## Mn2VGa (Fm-3m), double counting: fixed, kelvin: 600
PBEsol+DMFT at 600 K with a fixed double counting, paramagnetic results
paramagnet's gap by DMFT: 0.0 eV
mass enhancement by DMFT: 2.00
electronic heat capacity coefficient γ by DMFT, per formula unit: 24.5 mJ/(mol K²)
paramagnet's largest lasting local moment along one axis by DMFT: 0.90 μB
largest instantaneous local moment along one axis by DMFT: 2.16 μB

## Li₅Fe₄Co₂As₆ (Pmm2, orthorhombic)
PBEsol+DMFT at 600 K with a fixed double counting, paramagnetic results
paramagnet's gap by DMFT: 0.0 eV
mass enhancement by DMFT: 2.27
electronic heat capacity coefficient γ by DMFT, per formula unit: 34.7 mJ/(mol K²)
largest instantaneous local moment along one axis by DMFT: 2.26 μB
paramagnet's largest lasting local moment along one axis by DMFT: 1.38 μB

## Mn2Co3Al (P-3m1), double counting: fixed, bands: r2scan, kelvin: 600
r²SCAN+DMFT at 600 K with a fixed double counting, paramagnetic results
paramagnet's gap by DMFT: 0.0 eV
paramagnet's largest lasting local moment along one axis by DMFT: 3.16 μB
largest instantaneous local moment along one axis by DMFT: 3.41 μB

## Co₁₂Ni₁₀PtB₆ (Fm3̄m, cubic), double counting: fixed, bands: pbesol, kelvin: 600
PBEsol+DMFT at 600 K with a fixed double counting, paramagnetic results
paramagnet's gap by DMFT: 0.0 eV
mass enhancement by DMFT: 1.89
electronic heat capacity coefficient γ by DMFT, per formula unit: 215.1 mJ/(mol K²)
paramagnet's largest lasting local moment along one axis by DMFT: 0.60 μB
largest instantaneous local moment along one axis by DMFT: 1.55 μB

## V₃Co₉Si₄ (Pm3̄m, cubic), double counting: fixed, bands: pbesol, kelvin: 600
PBEsol+DMFT at 600 K with a fixed double counting, paramagnetic results
paramagnet's gap by DMFT: 0.0 eV
mass enhancement by DMFT: 1.93
electronic heat capacity coefficient γ by DMFT, per formula unit: 151.1 mJ/(mol K²)
paramagnet's largest lasting local moment along one axis by DMFT: 1.15 μB
largest instantaneous local moment along one axis by DMFT: 1.80 μB

## Ti₄O₅ (I4/m, tetragonal), double counting: following, kelvin: 600
r²SCAN+DMFT at 600 K, paramagnetic results
paramagnet's gap by DMFT: 0.0 eV

## Fe3Ga2 (R-3m), double counting: fixed, bands: pbesol, kelvin: 600
PBEsol+DMFT at 600 K with a fixed double counting, paramagnetic results
paramagnet's gap by DMFT: 0.0 eV
mass enhancement by DMFT: 3.80
electronic heat capacity coefficient γ by DMFT, per formula unit: 98.9 mJ/(mol K²)
paramagnet's largest lasting local moment along one axis by DMFT: 1.50 μB
largest instantaneous local moment along one axis by DMFT: 2.20 μB

## RuReO₄ (P4̄2₁m, tetragonal), double counting: following, bands: r2scan, kelvin: 600
r²SCAN+DMFT at 600 K, paramagnetic results
paramagnet's gap by DMFT: 0.0 eV
mass enhancement by DMFT: 1.00
paramagnet's largest lasting local moment along one axis by DMFT: 0.07 μB
largest instantaneous local moment along one axis by DMFT: 1.30 μB